Formula; Symmetry; System; Theory; Remark; Calculated band gap [eV]
TaNi2; P6/mmm; on the lattice of MoNi2; LDA; -; 0.0
MgCu5; Cmmm; -; HSE06; -; 0.0
trigonal Li2AgF3; No. 164; P = 1.5 GPa; HSE06; -; 3.9
tetragonal perovskite PbVO3; -; -; HSE06; -; 3.2
InGaAlSb3; Cm; +3% uniaxial strain along [001]; GW (G0W0@r2SCAN); -; 1.0
triclinic CH7Al3O; No. 2; lattice fixed to that of CH7Ga3O; HSE06+D3(BJ); -; 3.0
LiMgBN2; I-4m2; -; DD-r2SCANH; -; 5.2
cubic Ag3CrO4F; No. 215; -; HSE06; -; 2.5
tetragonal Ta8Mo; No. 139; (110) surface, t_film = 13.9 Å; HSE06; -; 0.0
Ta3MoSe8; Imm2; -; r2SCAN+rVV10; -; 0.0
monoclinic BiFe2Cl8; No. 12; -; HSE06; -; 0.2
monoclinic Cs2NaYBr6; No. 14; -; r2SCAN+rVV10; -; 4.7
trigonal HfSn4S6Se4; No. 156; (0001) in-plane biaxial strain of -1.5%; DSH; -; 1.0
NaPt2Se3; P63mc; -; HSE06; -; 1.7
cubic Tm6Cu16Al7; No. 225; -; r2SCAN; 4f levels left out; 0.0
tetragonal YErPd2As2P2; No. 99; 1/1 superlattice; HSE06; -; 0.0
tetragonal ordered Mg0.5Zn0.5S; No. 115; -; HSE06; -; 3.8
C12H10Cd2N16; P-1; -; HSE06; -; 2.6
Gd3InO6; Cmc21; -; HSE06; -; 4.0
monoclinic (NO)F·3HF; No. 9; -; HSE06; -; 5.7
tetragonal BeAg2SnSe4; No. 121; (001) in-plane biaxial strain of +2%; PBEsol; -; 0.0
hexagonal ordered In0.25Al0.75S; No. 186; (0001) in-plane biaxial strain of +3%; HSE06+D3; -; 2.0
LiBrF4; I-4; -; PBEsol; -; 3.4
monoclinic K4Na2TeO6; No. 14; -; r2SCAN; -; 3.1
monoclinic YGeSbTe4; No. 8; -; r2SCAN; -; 0.7
orthorhombic Li2SrB13; No. 65; -; HSE06; -; 0.9
monoclinic Fe6PtPd; No. 12; ordered, space group P4/mmm; HSE06; -; 0.0
monoclinic Ca10As2S7; No. 14; -; HSE06; -; 1.9
Ba2Ag2Zn; C2/m; -; r2SCAN; -; 0.0
tetragonal Ca2ScO3F; No. 129; lattice fixed to that of Sr2ScO3F; HSE06; -; 4.4
rhombohedral Sn2ZrSiO6; No. 146; -; SCAN+rVV10; -; 2.3
orthorhombic SeF4; No. 19; spin-paired calculation; r2SCAN+U+rVV10; -; 5.0